First-principles data

According to r²SCAN+U, W2O13P3 in P-1 has a hull distance of 1 meV per atom and a ρ_calc of 4.25 g cm⁻³.

According to r²SCAN, Pb2AgBaF8 in P-1 has a hull distance of 42 meV per atom, a cohesive energy per atom of 4.10 eV per atom, a ρ_calc of 6.47 g cm⁻³ and a formation energy per atom including spin-orbit coupling of -2.575 eV per atom.

At the r²SCAN level, PtK2S2 in Immm shows a hull distance of 0.0 meV per atom, a cohesive energy per atom of 3.78 eV per atom, a ρ_calc of 4.64 g cm⁻³ and a formation energy per atom including spin-orbit coupling of -1.111 eV per atom.

At the r²SCAN level, ZrAgKSeS2 in P2_1/m shows a hull distance of 0.0 meV per atom, a cohesive energy per atom of 4.34 eV per atom and a ρ_calc of 4.33 g cm⁻³.

According to r²SCAN+U+rVV10, NaTlMoBr6 in P-31c has a hull distance of 26 meV per atom, a ρ_calc of 4.90 g cm⁻³ and a formation energy per atom including spin-orbit coupling of -0.994 eV per atom.

At the r²SCAN+rVV10 level, Sc2SrSe4 in P2/m shows a hull distance of 44 meV per atom, a cohesive energy per atom of 5.10 eV per atom and a ρ_calc of 4.37 g cm⁻³.

According to r²SCAN+rVV10, ErSmS2Br2 in Pmm2 (remark: 4f levels left out) has a hull distance of 37 meV per atom and a ρ_calc of 5.10 g cm⁻³.

At the r²SCAN+U level, Ni3MoO4(TeO3)2 in P212121 shows a hull distance of 0.0 meV per atom, a ρ_calc of 5.11 g cm⁻³ and a formation energy per atom including spin-orbit coupling of -1.418 eV per atom.

At the r²SCAN level, Mo2YTlO8 in P-3m1 shows a hull distance of 20 meV per atom, a cohesive energy per atom of 5.77 eV per atom, a ρ_calc of 4.36 g cm⁻³ and a formation energy per atom including spin-orbit coupling of -2.404 eV per atom.

According to r²SCAN+rVV10, ThSe2Cl2 in C2/m has a hull distance of 31 meV per atom, a cohesive energy per atom of 4.77 eV per atom, a ρ_calc of 5.21 g cm⁻³ and a formation energy per atom including spin-orbit coupling of -1.891 eV per atom.

According to r²SCAN+rVV10, Ba4SeCl6 in Imm2 has a hull distance of 53 meV per atom, a cohesive energy per atom of 4.63 eV per atom and a ρ_calc of 4.18 g cm⁻³.

According to r²SCAN+U, AuNiF6 in R-3 has a hull distance of 48 meV per atom, a ρ_calc of 6.12 g cm⁻³ and a formation energy per atom including spin-orbit coupling of -1.535 eV per atom.

According to r²SCAN+rVV10, Cs2TcI5Br in I4mm has a hull distance of 6 meV per atom, a cohesive energy per atom of 2.94 eV per atom, a ρ_calc of 4.98 g cm⁻³ and a formation energy per atom including spin-orbit coupling of -1.046 eV per atom.

According to r²SCAN, Rb3Na3ZnF8 in R-3m has a hull distance of 77 meV per atom, a cohesive energy per atom of 3.75 eV per atom and a ρ_calc of 3.56 g cm⁻³.

At the r²SCAN level, Nb2Ga2Cu3CaO12 in Pn-3 shows a hull distance of 50 meV per atom, a cohesive energy per atom of 5.43 eV per atom and a ρ_calc of 5.99 g cm⁻³.

At the r²SCAN level, Ag3LaP2S8 in C2/c shows a hull distance of 12 meV per atom, a cohesive energy per atom of 3.78 eV per atom and a ρ_calc of 4.00 g cm⁻³.